Calculated properties

monoclinic Ta3LiO8 in C2/c by r²SCAN -> Frohlich coupling (hole) 3.6, Frohlich coupling (electron) 2.7
wurtzite BeO in P63mc by r²SCAN -> Frohlich coupling (hole) 3.1, Frohlich coupling (electron) 1.6
chalcopyrite BeSiP2 by r²SCAN -> Frohlich coupling (hole) 0.15, Frohlich coupling (electron) 0.12
PtIn6Ga2O8 in Fm-3m by r²SCAN -> Frohlich coupling (hole) 3.3, Frohlich coupling (electron) 0.46
orthorhombic indium orthovanadate (InVO4) in Cmcm by r²SCAN -> Frohlich coupling (hole) 2.8, Frohlich coupling (electron) 4.2